Formula, Space group, Case, Theory, Result
C4H7NO4, P21, -, r²SCAN+rVV10, energy above the hull (EAH) 109 meV per atom; cohesive energy 4.65 eV per atom; theoretical density 1.75 g/cc
MgCdZn2Te4 (magnesium cadmium zinc telluride), I-42m, Al_Zn, r²SCAN+rVV10 with HSE06 band edges, (0/+) thermodynamic transition level above the valence band edge 2.22 eV; (0/+) thermodynamic transition level below the conduction band edge 0.02 eV
intermetallic SrPt3In3, Pmmn, -, r²SCAN, V/N 22 Å³/atom
layered LiO2Rh, -, -, r²SCAN, αe 1.98; electron polaron binding energy Ep 115 meV; electron polaron mass 1.7 m₀; Fröhlich α (holes) 3.19; binding energy E_pol of a hole polaron 190 meV; polaron effective mass mp* (holes) 6.0 m₀
BaRhRuO6 (barium rhodium ruthenium oxide), P312, -, r²SCAN, magnetization M 0.0 μB/atom
intermetallic CoRh5Ga4, P4/mmm, -, r²SCAN, N_3d(EF) of Co in states/(eV·Co atom) 0.40; N_4d(EF) of Rh in states/(eV·Rh atom) 0.26; N_4s(EF) of Ga in states/(eV·Ga atom) 0.037; N_4p(EF) of Ga in states/(eV·Ga atom) 0.085
Ag3PSe4, Pmn21, conduction electrons, HSE06 with spin–orbit coupling, thermopower S with 1e+18 carriers/cm³ at 600 K -375 uV/K; thermopower S with 1e+19 carriers/cm³ at 600 K -189 uV/K; thermopower S with 1e+20 carriers/cm³ at 600 K -76 uV/K
HfNbO6PbSr, P4/nmm, using the BaPbHfNbO6 cell parameters, PBEsol+DMFT, largest persistent d-electron local moment in the paramagnet 0.420 μB; highest instantaneous on-site magnetic moment of the d electrons 1.482 μB; quasiparticle mass enhancement 1.402